Calculations on K2Ag2PuTe4 (C2/m) with r²SCAN+rVV10 yield a hull distance of 0.0 meV per atom, an E_coh of 3.37 eV per atom, a calculated density of 6.16 g/cm³ and a formation energy with SOC of -0.934 eV per atom.
With r²SCAN, we obtain for the (001) surface of Rh6Zn5Si (Immm) (ending in Zn over Rh2Zn) an E_surf of 1.83 J/m^2.
Calculations on Ti5Co4Cu (P4/mmm) with EAM (force field) yield a cell volume per atom of 14.3 Å^3/atom.
With r²SCAN+rVV10, we obtain for C16H24CaN6O10S4 (P-1) a principal component of the electric field gradient at the calcium site of 2.40 ×10²¹ V/m², an EFG asymmetry parameter η at the Ca site of 0.79, an absolute value of the nuclear quadrupole coupling constant of calcium of 2.36 MHz and a Ca NQR frequency ν_NQR (highest line) of 0.473 MHz.
Calculations on Zn2Au2Pd3 (C2/m) with r²SCAN yield a small-sphere absorption in water over the 400–700 nm range of 21 μm²/μm³ and a small-sphere absorption in water over the 700–1350 nm range of 5.7 μm²/μm³.
With r²SCAN, we obtain for Pd6FeHf (P4/mmm) a K_0 of 189 GPa.
Calculations on FeMnSi (P-62m) with r²SCAN yield a resistivity–mean free path product along the worst axis of 29.1 ×10⁻¹⁶ Ω m² and a transport spin polarization P_t of 69 %.
Calculations on Ir6Rh5Co (Immm) with r²SCAN yield a bandgap calculated with spin–orbit coupling (SOC) of 0.00 eV.
Calculations on CoMn (Pm-3m) with r²SCAN yield a m(Mn) of 3.02 μ_B and a m(Co) of 1.15 μ_B.
With r²SCAN, we obtain for Ca2Na4SiP4 (Cc) a hull distance of 0.0 meV per atom, an E_coh of 3.27 eV per atom and a calculated density of 2.15 g/cm³.
Calculations on Au4Pd2La3 (C2/m) with r²SCAN yield a C46 of 10.5 GPa.
Calculations on Tm11S14 (C2/m) with r²SCAN yield a G-modulus of 42 GPa and an E of 108 GPa.
With HSE, we obtain for Cr2KF12 (P-1) a magnitude of the largest Cr magnetic moment within atomic spheres of 0.52 μ_B.
Calculations on BeS (P-3m1) with r²SCAN+D3(BJ) yield a total energy per atom referenced to the wurtzite (B4) structure of 128.7 meV per atom.
With r²SCAN+U shifted to the HSE06 gap, we obtain for MnCaLiF6 (C2/c) a direct optical absorption onset E_onset at 1 μm⁻¹ of 3.55 eV, a calculated absorption onset relative to the band gap of 0.12 eV, a direct optical absorption onset E_onset at 10 μm⁻¹ of 6.44 eV, a direct absorption coefficient at 589 nm of 0.00 per μm and an ideal solar cell efficiency for a 0.5 μm thick absorber with direct absorption only of 0.5 %.
Calculations on Li3SbS4 (I4/mmm) (pressure: 3 GPa) with r²SCAN yield a volume change of -5.417 %.
Calculations on InMgLa4 (C2/m) with r²SCAN yield a C44 of 27.3 GPa, a C55 of 22.2 GPa, a C66 of 25.3 GPa, a C15 of -5.1 GPa, a C25 of -0.6 GPa and a C35 of 2.5 GPa.
With r²SCAN, we obtain for MnEuKH6 (F-43m) a magnetic moment of 0.56 μB per atom.
With r²SCAN, we obtain for ZnPt2Se3 (P-3m1) a CIELAB lightness L* of 75, an a* (CIELAB colour) of 0.00, a color parameter b* of -2 and a chroma in the CIE L*a*b* colour space of 2.
With r²SCAN, we obtain for TiZr2Ba3O9 (P-3m1) (calculated at 300 K) a phononic part of the thermal conductivity for heat flow along the crystallographic a axis of 5.4 W/(m·K), a LTC along the b-axis of 5.4 W/(m·K) and a κ_lat (c axis) of 5.5 W/(m·K).
Calculations on Y2In5Sn (Pbam) with r²SCAN yield a Sn 5s orbital occupancy per atom of 1.4, a centroid of the occupied Sn 5s PDOS (E_F = 0) of -7.29 eV, a Sn 5p orbital occupancy per atom of 2.5 and a centroid of the occupied Sn 5p PDOS (E_F = 0) of -3.01 eV.
Calculations on Ge2SO3 (Cm) with r²SCAN+rVV10 yield an average electron effective mass of 0.36 m_e.
Calculations on CuAlP2Se6 (R3) (at 300 K) with r²SCAN+rVV10 yield an intragranular κ_lat along the a axis (grain size 100 nm) of 1.9 W/(m·K), a lattice thermal conductivity along the b axis within a single 100 nm grain of 1.9 W/(m·K) and a κ_L ∥ c (within one 100 nm grain) of 0.44 W/(m·K).
Calculations on Sn5Zn2La5 (C2/m) with r²SCAN yield an interband ε_2 at 3 eV of 14 and an interband ε_2 at 5 eV of 8.9.
With HSE, we obtain for TiBaTe3 (C2221) a calculated E_g of 0.00 eV.
Calculations on BiK2LiCl6 (R3) with HISS (remark: without LO-TO splitting) yield a highest optical phonon frequency at Γ of 273 cm⁻¹.
With r²SCAN+D3(BJ), we obtain for SrO2 (Cmcm) a frequency of the lowest Γ-point optical mode (negative values denote imaginary frequencies) of 84.97 cm⁻¹, a direction-averaged optical dielectric constant of 2.680 and an orientationally averaged refractive index in the long-wavelength limit of 1.637.
Calculations on Li on Cd's site in Cd2ZnSe2S (Cmc21) with r²SCAN+rVV10 with HSE06 band edges (remark: further charges may be stable) yield a N_unpaired (q = 0) of 1 and a N_unpaired (q = -1) of 0.00.
Calculations on HHgOF (Pnma) with r²SCAN (remark: doubtful: two programs disagree under PBEsol) yield a frequency of the lowest Γ-point optical mode (negative values denote imaginary frequencies) of -88.45 cm⁻¹.
Calculations on BiAuBa (I41md) with r²SCAN+rVV10 yield an interband ε_2 at 3 eV of 9.3 and an interband ε_2 at 5 eV of 6.7.
With PET-OMat-S (machine-learned potential), we obtain for Ta2CrCN2 (I4/mmm) a single-crystal elastic constant C44 of 55.88 GPa, a Poisson's ratio ν_H in the Hill approximation of 0.344, a v_L (polycrystal) of 5.524 km s⁻¹, a transverse wave speed c_T in a polycrystalline solid of 2.694 km s⁻¹ and a Debye temperature Θ_D from the average sound velocity of 411.1 K.
Calculations on the Li3P (0001) (P63/mmc)/CaF2 (111) (Fm-3m) interface with r²SCAN+rVV10 with HSE06 band edges yield a valence-band edge of Li3P above that of CaF2 of 6.03 eV and a conduction-band edge of Li3P above that of CaF2 of -2.17 eV.